Compound & Symmetry & System & Functional & Remark & Result \\
\hline
B2MnO6Si & No. 148 & 300 K & r2SCAN+U & - & lattice contribution to the thermal conductivity parallel to a 17 W m⁻¹ K⁻¹; lattice thermal conductivity along [010] 17 W m⁻¹ K⁻¹; phonon thermal conductivity parallel to c 9.8 W m⁻¹ K⁻¹ \\
Fe2Si5V4 & No. 72 & 300 K & r²SCAN & metallic, and in good metals electrons carry most of the heat; the lattice part leaves out scattering by electrons, so may be too high & κ_lat 9.6 W m⁻¹ K⁻¹; κ_L (isotopically pure) 9.7 W m⁻¹ K⁻¹; lattice thermal conductivity at a grain size of 100 nm 6.2 W m⁻¹ K⁻¹; phonon thermal diffusivity 3.4 mm²/s; volumetric specific heat at constant volume 2.85 MJ/(m³ K); C_v-weighted anharmonic phonon linewidth as % of frequency 0.85 \\
SrAg2SnSe2S2 & C2 & at 300 K & r2SCAN+rVV10 & - & lattice contribution to the thermal conductivity parallel to a 0.45 W m⁻¹ K⁻¹; lattice thermal conductivity along [010] 0.61 W m⁻¹ K⁻¹; phonon thermal conductivity parallel to c 0.43 W m⁻¹ K⁻¹ \\
spinel MgSe4Tm2 & - & 300 K & r2SCAN+rVV10 & - & κ_lat 5.5 W m⁻¹ K⁻¹; κ_L (isotopically pure) 5.5 W m⁻¹ K⁻¹; lattice thermal conductivity at a grain size of 100 nm 2.6 W m⁻¹ K⁻¹; phonon thermal diffusivity 3.7 mm²/s; volumetric specific heat at constant volume 1.47 MJ/(m³ K); C_v-weighted anharmonic phonon linewidth as % of frequency 1.2 \\
F4NiRb2 & No. 139 & 300 K & r2SCAN+U & - & κ_lat 3.0 W m⁻¹ K⁻¹; κ_L (isotopically pure) 3.0 W m⁻¹ K⁻¹; lattice thermal conductivity at a grain size of 100 nm 2.1 W m⁻¹ K⁻¹; phonon thermal diffusivity 1.3 mm²/s; volumetric specific heat at constant volume 2.30 MJ/(m³ K); C_v-weighted anharmonic phonon linewidth as % of frequency 4.3 \\
Al2Sn(BO3)2F2 & I41/amd & at 300 K & r²SCAN & - & lattice contribution to the thermal conductivity parallel to a 3.7 W m⁻¹ K⁻¹; lattice thermal conductivity along [010] 3.7 W m⁻¹ K⁻¹; phonon thermal conductivity parallel to c 4.4 W m⁻¹ K⁻¹ \\
β-O2Se & - & 300 K & r2SCAN+rVV10 & - & lattice contribution to the thermal conductivity parallel to a 3.3 W m⁻¹ K⁻¹; lattice thermal conductivity along [010] 1.3 W m⁻¹ K⁻¹; phonon thermal conductivity parallel to c 1.0 W m⁻¹ K⁻¹ \\
Mo3S4Se4W & No. 156 & 600 K & r2SCAN+rVV10 & - & κ_lat 23 W m⁻¹ K⁻¹; κ_L (isotopically pure) 25 W m⁻¹ K⁻¹; lattice thermal conductivity at a grain size of 100 nm 14 W m⁻¹ K⁻¹; phonon thermal diffusivity 11 mm²/s; volumetric specific heat at constant volume 2.07 MJ/(m³ K); C_v-weighted anharmonic phonon linewidth as % of frequency 0.50 \\
Al2BaO7Sb2 & No. 155 & 600 K & r²SCAN & - & lattice contribution to the thermal conductivity parallel to a 1.6 W m⁻¹ K⁻¹; lattice thermal conductivity along [010] 1.6 W m⁻¹ K⁻¹; phonon thermal conductivity parallel to c 1.2 W m⁻¹ K⁻¹ \\
Ba2P2S6 & No. 14 & 600 K & r2SCAN+rVV10 & - & κ_lat 0.77 W m⁻¹ K⁻¹; κ_L (isotopically pure) 0.77 W m⁻¹ K⁻¹; lattice thermal conductivity at a grain size of 100 nm 0.63 W m⁻¹ K⁻¹; phonon thermal diffusivity 0.50 mm²/s; volumetric specific heat at constant volume 1.56 MJ/(m³ K); C_v-weighted anharmonic phonon linewidth as % of frequency 5.1 \\
SbSe3Y & No. 11 & 600 K & r2SCAN+rVV10 & - & lattice contribution to the thermal conductivity parallel to a 1.6 W m⁻¹ K⁻¹; lattice thermal conductivity along [010] 2.7 W m⁻¹ K⁻¹; phonon thermal conductivity parallel to c 0.46 W m⁻¹ K⁻¹ \\
Ga2S2Se2Sr & No. 66 & 600 K & r2SCAN+rVV10 & - & κ_lat 1.6 W m⁻¹ K⁻¹; κ_L (isotopically pure) 1.6 W m⁻¹ K⁻¹; lattice thermal conductivity at a grain size of 100 nm 1.2 W m⁻¹ K⁻¹; phonon thermal diffusivity 0.97 mm²/s; volumetric specific heat at constant volume 1.62 MJ/(m³ K); C_v-weighted anharmonic phonon linewidth as % of frequency 4.0 \\
INaO6Sr2 & No. 14 & 300 K & r²SCAN & - & lattice contribution to the thermal conductivity parallel to a 2.0 W m⁻¹ K⁻¹; lattice thermal conductivity along [010] 1.7 W m⁻¹ K⁻¹; phonon thermal conductivity parallel to c 2.2 W m⁻¹ K⁻¹ \\
HfN2Zn & No. 156 & 600 K & r²SCAN & - & κ_lat 4.0 W m⁻¹ K⁻¹; κ_L (isotopically pure) 4.1 W m⁻¹ K⁻¹; lattice thermal conductivity at a grain size of 100 nm 3.2 W m⁻¹ K⁻¹; phonon thermal diffusivity 1.3 mm²/s; volumetric specific heat at constant volume 3.20 MJ/(m³ K); C_v-weighted anharmonic phonon linewidth as % of frequency 7.5 \\
Na5NpO6 & No. 12 & 300 K & r²SCAN & - & lattice contribution to the thermal conductivity parallel to a 2.7 W m⁻¹ K⁻¹; lattice thermal conductivity along [010] 2.6 W m⁻¹ K⁻¹; phonon thermal conductivity parallel to c 2.6 W m⁻¹ K⁻¹ \\
Sr4Mn3O10 & Cmce & at 600 K & r2SCAN+U & - & lattice contribution to the thermal conductivity parallel to a 1.7 W m⁻¹ K⁻¹; lattice thermal conductivity along [010] 0.99 W m⁻¹ K⁻¹; phonon thermal conductivity parallel to c 1.5 W m⁻¹ K⁻¹ \\
NaGaGe2O6 & C2/c & at 300 K & r²SCAN & - & κ_lat 3.7 W m⁻¹ K⁻¹; κ_L (isotopically pure) 3.7 W m⁻¹ K⁻¹; lattice thermal conductivity at a grain size of 100 nm 2.9 W m⁻¹ K⁻¹; phonon thermal diffusivity 1.4 mm²/s; volumetric specific heat at constant volume 2.69 MJ/(m³ K); C_v-weighted anharmonic phonon linewidth as % of frequency 2.9 \\
B2Ba2CaO6 & No. 12 & 300 K & r²SCAN & - & lattice contribution to the thermal conductivity parallel to a 3.2 W m⁻¹ K⁻¹; lattice thermal conductivity along [010] 2.5 W m⁻¹ K⁻¹; phonon thermal conductivity parallel to c 2.2 W m⁻¹ K⁻¹ \\
O7Si2SrZr & No. 14 & 300 K & r²SCAN & - & κ_lat 3.2 W m⁻¹ K⁻¹; κ_L (isotopically pure) 3.2 W m⁻¹ K⁻¹; lattice thermal conductivity at a grain size of 100 nm 2.3 W m⁻¹ K⁻¹; phonon thermal diffusivity 1.5 mm²/s; volumetric specific heat at constant volume 2.12 MJ/(m³ K); C_v-weighted anharmonic phonon linewidth as % of frequency 1.9 \\
O8SnW2 & No. 13 & 300 K & r²SCAN & - & lattice contribution to the thermal conductivity parallel to a 10 W m⁻¹ K⁻¹; lattice thermal conductivity along [010] 7.7 W m⁻¹ K⁻¹; phonon thermal conductivity parallel to c 10 W m⁻¹ K⁻¹ \\
GaMnO6Ta & No. 102 & 300 K & r2SCAN+U & - & κ_lat 10 W m⁻¹ K⁻¹; κ_L (isotopically pure) 10 W m⁻¹ K⁻¹; lattice thermal conductivity at a grain size of 100 nm 6.0 W m⁻¹ K⁻¹; phonon thermal diffusivity 3.5 mm²/s; volumetric specific heat at constant volume 2.94 MJ/(m³ K); C_v-weighted anharmonic phonon linewidth as % of frequency 1.7 \\
Tb(SeO3)Cl & Pnma & at 300 K & r²SCAN & - & κ_lat 2.1 W m⁻¹ K⁻¹; κ_L (isotopically pure) 2.1 W m⁻¹ K⁻¹; lattice thermal conductivity at a grain size of 100 nm 1.7 W m⁻¹ K⁻¹; phonon thermal diffusivity 1.1 mm²/s; volumetric specific heat at constant volume 1.79 MJ/(m³ K); C_v-weighted anharmonic phonon linewidth as % of frequency 3.1 \\
Ni3O6Te & No. 146 & 600 K & r2SCAN+U & - & lattice contribution to the thermal conductivity parallel to a 5.9 W m⁻¹ K⁻¹; lattice thermal conductivity along [010] 5.9 W m⁻¹ K⁻¹; phonon thermal conductivity parallel to c 5.8 W m⁻¹ K⁻¹ \\
Mg4NiO5 & No. 12 & 300 K & r2SCAN+U & - & lattice contribution to the thermal conductivity parallel to a 25 W m⁻¹ K⁻¹; lattice thermal conductivity along [010] 32 W m⁻¹ K⁻¹; phonon thermal conductivity parallel to c 22 W m⁻¹ K⁻¹ \\